Computed values

Within r2SCAN, monoclinic lutetium hafnate [C2/m] is found to have a distance to the next valence band of 0.33 eV.
monoclinic C10H12N2O6SZn [C2/c] was studied in r2SCAN+rVV10, where its distance to the next valence band equals 0.03 eV.
rhombohedral Cd1 Cl6 Li2 Mg1 [R3] was studied in r2SCAN, where its distance to the next valence band equals 0.00 eV.
Within r2SCAN, rhombohedral Cu3 Lu1 S3 [R-3] is found to have a distance to the next valence band of 0.00 eV.
Within r2SCAN, monoclinic Ca2 O8 Sn3 [C2/m] is found to have a distance to the next valence band of 0.00 eV.
C28H30N4O2S2 [P-1] was studied in r2SCAN+rVV10, where its distance to the next valence band equals 0.23 eV.
tetragonal Ca1 Cs1 F4 K1 [I4mm] was studied in r2SCAN, where its distance to the next valence band equals 0.00 eV.
Within r2SCAN, Ag2AuAsS4 [I-4] is found to have a distance to the next valence band of 0.00 eV.
Within r2SCAN, rhombohedral B2 Na1 O6 Ta1 [R-3] is found to have a distance to the next valence band of 0.21 eV.
triclinic C6H7N2NaO6 [P-1] was studied in r2SCAN+rVV10, where its distance to the next valence band equals 0.00 eV.
monoclinic As3 Sb1 Se6 [P21/m] was studied in r2SCAN+rVV10, where its distance to the next valence band equals 0.19 eV.
rhombohedral Li4 S8 Tb1 Y3 [R-3m] was studied in r2SCAN, where its distance to the next valence band equals 0.07 eV.
orthorhombic Au1 In1 La2 Te5 [Cmc21] was studied in r2SCAN+rVV10, where its distance to the next valence band equals 0.00 eV.
Within r2SCAN+rVV10, monoclinic B1 Cs1 Se3 [Cc] is found to have a distance to the next valence band of 0.08 eV.
Within r2SCAN+rVV10, monoclinic C5H4O2N2 [P21] is found to have a distance to the next valence band of 0.27 eV.
Within r2SCAN, orthorhombic silver chromate is found to have a distance to the next valence band of 0.00 eV.
Within r2SCAN, hexagonal Au1 Ge1 La3 S7 [P63] is found to have a distance to the next valence band of 0.00 eV.
Within r2SCAN, monoclinic Mg1 Na2 S4 Zr1 [P2/m] is found to have a distance to the next valence band of 0.00 eV.
KAuBr2 [R-3m] was studied in r2SCAN+rVV10, where its distance to the next valence band equals 0.00 eV.
Within r2SCAN, PbPdSi(P2O7)2 [P21/m] is found to have a distance to the next valence band of 0.00 eV.
triclinic C13H12N2O4S2 [P-1] was studied in r2SCAN+rVV10, where its distance to the next valence band equals 0.21 eV.
tetragonal La2 Mg1 S4 [I-42d] was studied in r2SCAN, where its distance to the next valence band equals 0.00 eV.
tetragonal Be1 K1 Li1 S2 [I-4m2] was studied in r2SCAN, where its distance to the next valence band equals 0.00 eV.
Within r2SCAN, tetragonal F4 Pd1 Rb2 [P4/mmm] is found to have a distance to the next valence band of 0.51 eV.